{"formula": "PuSn", "sg": "Fm-3m", "xc": "DFT (LDA)", "remark": "not the ground state", "calculated band gap [eV]": 0.00}
{"formula": "rhombohedral MgCd2WO6", "sg": "R3", "xc": "DFT (LDA)", "reciprocal of the direction-averaged inverse hole effective mass [m₀]": 2.497}
{"formula": "Si0.53Al0.47O1.59N0.12 glass", "xc": "r2SCAN+rVV10", "remark": "a learned potential made the glass", "mass density ρm [g/cm3]": 2.673, "modulus of elasticity [GPa]": 108, "mean coordination of the cations": 4.16, "average bond distance [Å]": 1.715, "ΔE_form [eV per atom]": -2.89}
{"formula": "tetragonal TlPa2S5", "sg": "I4/mcm", "xc": "r2SCAN+rVV10", "average net Bader charge per Tl atom [e]": 0.68, "average net Bader charge per Pa atom [e]": 2.22, "average net Bader charge per S atom [e]": -1.02}
{"formula": "trigonal ScPaGeO6", "sg": "P-31c", "xc": "DFT (r2SCAN)", "nearest-neighbour bond length d(Ge–O) [Å]": 1.90, "nearest-neighbour bond length d(Sc–O) [Å]": 2.09, "nearest-neighbour bond length d(Pa–O) [Å]": 2.20}
{"formula": "Rb2ZnSbH", "sg": "P21/m", "xc": "r2SCAN+rVV10", "principal EFG component Vzz at the Zn site [×10²¹ V/m²]": 14.7, "electric field gradient asymmetry η at the zinc nucleus": 0.01, "absolute value of the nuclear quadrupole coupling constant of zinc [MHz]": 43.2, "highest-frequency Zn NQR line [MHz]": 13.0, "principal EFG component Vzz at the Sb site [×10²¹ V/m²]": 11.6, "electric field gradient asymmetry η at the antimony nucleus": 0.35}
{"formula": "ScNi2Ga/InGaP2 (110)", "xc": "DFT (r2SCAN)", "interface energy per unit area [J m⁻²]": -0.07}
{"formula": "orthorhombic ZnInGa2As3Te", "sg": "Pmn2_1", "case": "(010)-oriented surface", "xc": "HSE06, as a correction to r2SCAN+rVV10", "surface IP_HSE06 [eV]": 5.19, "surface HSE06 electron affinity [eV]": 4.21}
{"formula": "monoclinic Cs2Pr2ThTe6", "sg": "C2/m", "xc": "r2SCAN+rVV10", "volume [Å3/atom]": 44.7}
{"formula": "P3121 GeO2(10-11) on I-43d Bi4Ge3O12(100)", "xc": "r2SCAN+rVV10", "shortest interfacial contact distance [Å]": 1.73}
{"formula": "monoclinic LuRu3O9", "sg": "P2_1/m", "case": "(100)-oriented surface, terminated by 2 O (out of 3 O), with 2 Ru, O, O (out of 3 O) and 2 O beneath", "xc": "DFT (r2SCAN)", "γ_surf [J m⁻²]": 1.35}
{"formula": "tetragonal MoNiPt6", "sg": "P4/mmm", "xc": "DFT (r2SCAN)", "net magnetic moment μ [Bohr magnetons per atom]": 0.05}
{"formula": "NaMgAs", "sg": "P4/nmm", "case": "holes", "xc": "HSE06+SOC", "Seebeck coefficient S at T = 600 K and doping concentration 1e+18 cm⁻³ [μV/K]": 674, "Seebeck coefficient S at T = 600 K and doping concentration 1e+19 cm⁻³ [μV/K]": 477, "Seebeck coefficient S at T = 600 K and doping concentration 1e+20 cm⁻³ [μV/K]": 286, "Seebeck coefficient S at T = 600 K and doping concentration 1e+21 cm⁻³ [μV/K]": 118}
{"formula": "Mn2GaB2", "sg": "Cmmm", "xc": "DFT (r2SCAN)", "boron 2p occupation number per atom": 2.7, "DOS-weighted average of E − EF over occupied B 2p states [eV]": -5.44}
{"formula": "rhombohedral Kr (krypton)", "sg": "R-3m", "xc": "HSE06+D3", "mass per unit volume [g/cm3]": 2.497, "mean nearest-neighbour distance [Å]": 4.286, "lattice parameter a [Å]": 4.288, "cell length c [Å]": 31.51, "shortest distance between krypton and a neighbouring atom [Å]": 4.285, "lab value": "Kr (solid, Fm-3m): density 2.801 g/cm³ (solid at melting point)"}
{"formula": "Ag4Zn5", "sg": "I4/mmm", "xc": "DFT (r2SCAN)", "density of electronic states at εF [per eV per atom]": 0.24}
{"formula": "hexagonal ScNi2Cu3", "sg": "P6/mmm", "xc": "DFT (r2SCAN)", "volume-specific absorption cross-section σ_abs/V of a small sphere in H₂O (400–700 nm) [μm²/μm³]": 16, "volume-specific absorption cross-section σ_abs/V of a small sphere in H₂O (700–1350 nm) [μm²/μm³]": 5.1}
{"formula": "Ga4GeSb2Se", "sg": "I-4", "xc": "DFT (r2SCAN)", "ε∞ (r2SCAN)": 14.34}
{"formula": "orthorhombic Rb3H2(BH4)", "sg": "Cmc2_1", "xc": "DFT (r2SCAN)", "formation energy [eV per atom]": -0.35}
{"formula": "ErS/ZnO (10-10)", "xc": "r2SCAN with HSE06 band edges", "remark": "this method failed its lab check; 4f levels left out", "Ec − EF at the interface [eV]": -0.18, "EF − Ev at the interface [eV]": 2.68}
{"formula": "monoclinic HfZrO", "sg": "P2_1/c", "xc": "DFT (r2SCAN)", "volume [Å3/atom]": 15.6}
{"formula": "orthorhombic CaLaAgTe2Se", "sg": "Cmcm", "case": "for T = 300 K", "xc": "r2SCAN+rVV10", "phonon frequency at 50% of cumulative κ_lat (grain size 100 nm) [1/cm]": 41, "phonon frequency at 90% of cumulative κ_lat (grain size 100 nm) [1/cm]": 121}
{"formula": "orthorhombic Sc2Se3 (scandium(III) selenide)", "sg": "Fddd", "case": "hole carriers", "xc": "HSE06+SOC", "Seebeck coefficient S at T = 900 K and doping concentration 1e+18 cm⁻³ [μV/K]": 589, "Seebeck coefficient S at T = 900 K and doping concentration 1e+19 cm⁻³ [μV/K]": 393, "Seebeck coefficient S at T = 900 K and doping concentration 1e+20 cm⁻³ [μV/K]": 205, "Seebeck coefficient S at T = 900 K and doping concentration 1e+21 cm⁻³ [μV/K]": 67}
{"formula": "C10H10N2O8", "sg": "P-1", "xc": "r2SCAN+rVV10", "hull distance [meV atom⁻¹]": 169, "cohesion energy [eV per atom]": 5.04, "mass per unit volume [g/cm3]": 1.80}